First-principles data

| compound | space group | theory | shortest Te–neighbor distance in the first coordination shell [Å] | longest Te–neighbour distance in the first coordination sphere [Å] |
|---|---|---|---|---|
| Hf2SnS4TeSe | Cm, No. 8 | r2SCAN+D3(BJ) | 2.830 | 2.955 |